Task: estimate the r2SCAN+rVV10 result for AgScTiSe4 (Imma).
Answer: total spin moment 0.00 μB per formula unit

Task: estimate the r2SCAN+rVV10 result for K2Zr7Cl18 (P-1).
Answer: total spin moment 0.00 μB per formula unit

Task: estimate the r2SCAN result for In3GaAl2O9 (Cm).
Answer: total spin moment 0.00 μB per formula unit

Task: estimate the r2SCAN+rVV10 result for ZnP2S3 (P-1).
Answer: total spin moment 0.00 μB per formula unit

Q: What does HSE06 give for WV3S4Te4 (P3m1) (remark: another spin order may be lower)?
A: The total spin moment is 3.33 μB per formula unit.

Q: What does r2SCAN give for MoNi14Si (Pmmm)?
A: The total spin moment is 6.62 μB per formula unit.

Task: estimate the r2SCAN+U result for BaEr2CoO5 (Immm) (remark: 4f moments left out).
Answer: total spin moment 0.00 μB per formula unit

Task: estimate the r2SCAN result for YAlB4 (Pbam).
Answer: total spin moment 0.00 μB per formula unit